First-principles data

hybrid DFT (HSE06) run on wurtzite AlN (#186), defect pair of Hf at the Al position and Hf at the Al position (remark: another spin is within 0.1 eV) finished: M_tot (q = 0) = 2 Bohr magnetons